| crystal | space group | case | theory | remark | result |
|---|---|---|---|---|---|
| β-Sr2SiO4 | - | Sr vacancy defect (Vac_Sr), on the 4e position, fractional coordinates 0.31, 0.16, 0.08 | HSE06 hybrid DFT | - | zero-phonon line for electron capture in charge state -1 5.09 eV; lattice relaxation energy for electron capture by the -1 charge state 1.68 eV; average vibrational quantum for electron capture by a centre of charge -1 70 meV; lower-bound estimate of the Huang–Rhys parameter S for electron trapping in charge state -1 24.1; classical CC-diagram barrier to nonradiative electron trapping by a defect of charge -1 1.72 eV; emission maximum assuming radiative electron capture by a center of charge -1 3.41 eV |
| Ag3 Cu1 Sc2 | P4mm, #99 | - | r2SCAN meta-GGA | - | bulk modulus 102 GPa |
| S6 Sn1 Zr2 | C2/m, #12 | - | rVV10 | - | directionally averaged hole effective mass (harmonic mean) 0.630 m_0; Hill shear modulus 20.23 GPa; VRH Young's modulus 51.19 GPa; maximum zone-centre vibrational frequency of the computational cell 324.5 cm-1; isotropic Poisson ratio (VRH) 0.265 |
| Sc3Zn2Ga | P-3m1 | - | r2SCAN meta-GGA | - | V_zz at the Zn nucleus 0.32 ×10²¹ V/m²; EFG asymmetry parameter η at the Zn site 0.00; Zn quadrupolar coupling magnitude 0.935 MHz; highest nuclear quadrupole resonance frequency of zinc 0.280 MHz; V_zz at the Ga nucleus 0.06 ×10²¹ V/m²; EFG asymmetry parameter η at the Ga site 0.00 |
| O7 P2 Si1 | P63/m, #176 | - | r2SCAN meta-GGA | - | E(VB) − E(VB−1) 0.00 eV |
| Cu2 Mg1 Sr1 | P63/mmc, #194 | neutral interstitial C atom (C_i), 32-atom cell, chemical potentials of the pure elements | r²SCAN+SOC | - | energy of formation 1.57 eV |
| Hf1 Mo1 O4 | I41/amd, #141 | - | r²SCAN+U | - | conduction-band effective mass parallel to the ab plane 0.80 m_0; m_e* along c 7.0 m_0 |
| Al2 Ga1 O12 P3 | C2, #5 | - | r2SCAN meta-GGA | - | average electron effective mass 0.62 m_0 |
| ScMn3Pt12 | P4/mmm | - | r2SCAN meta-GGA | - | magnetization 0.66 T; spin polarisation at the Fermi level 17 % |
| beta-Li3TaO4 | C2/c | (010) surface, ending in Li3O3 over TaO | r2SCAN meta-GGA | - | specific surface energy 0.74 J/m^2 |
| orthorhombic Si2N2O | - | C hopping between interstitial positions, charge state 0 | RPA+ on r²SCAN's orbitals | At the highest saddle the closed shell isn't the lowest electronic state; this method missed its lab check | migration barrier in all three dimensions 3.62 eV |
| Be2 C1 N4 Si3 | C2, #5 | - | HSE06 hybrid DFT | - | calculated minimum direct energy gap 3.87 eV; density 3.25 g/cm^3; signed distance to the hull of all other phases (positive above) 38 meV per atom |